Computed values

Formula	Symmetry	Method	Result
V$_{11}$Mo	Immm	DFT (r2SCAN)	unit cell volume 322.5 Å³; number of formula units Z 2
NiH	Fm-3m	SevenNet-0 (machine-learned potential)	cell volume 50.99 Å³; number of formula units Z 4